First-principles data

r2SCAN run on Sc₄Pt₅In (100) surface [P4/mmm, tetragonal], top layer Sc₄In, then 5 Pt finished: work function φ = 3.6 eV
r2SCAN run on Ba₅Au₂In (001) surface [I4/mcm, tetragonal], top layer 2 Ba, then BaAu₂ finished: work function φ = 2.4 eV
rev-vdW-DF2 run on Au₆AgIn₃ (010) surface [P2₁/m, monoclinic], 4.6 Å thick layer finished: work function φ = 4.7 eV
r2SCAN run on mu-Ta₆Fe₇ (011̄2) surface, top layer Ta, then Fe and Ta₂Fe₂ finished: work function φ = 4.3 eV